Simulation summary

[r2SCAN+rVV10] PbGeTe3 (P-31m): volume of the conventional unit cell = 326.7 Å³, number of formula units Z = 2
[r2SCAN] TmFePd6 intermetallic (P4/mmm): unit cell volume (16 atoms) = 248.2 Å³
[LDA] cobalt lead silicide Co11PbSi4 (Pm-3m): volume of the conventional unit cell (Z = 1) = 173.2 Å³
[HSE06] calcium rhodium gallium silicide CaRh2GaSi (I4mm): volume of the unit cell (Z = 2) = 173.9 Å³